DFT results

* Cu2CaSnSSe3 (Cm): DFT-HSE06 computed band gap 1.60 eV
* IrPdCuAl (F-43m): SCAN volume 13.0 Å³ per atom
* Mn2Co5Ga3 (R-3m): DFT-r2SCAN net magnetic moment 0.00 μB per atom
* Sn2Ge3C (Cm): DFT-PBEsol computed band gap 0.00 eV